{"compound": "amorphous B:H (59 at.% B and 41 at.% H, 1.820 g/cm3)", "method": "r²SCAN+rVV10", "remark": "a learned potential made the glass; the glass is under strong stress", "electronic dielectric constant": 6.85, "static dielectric constant κ": 8.43}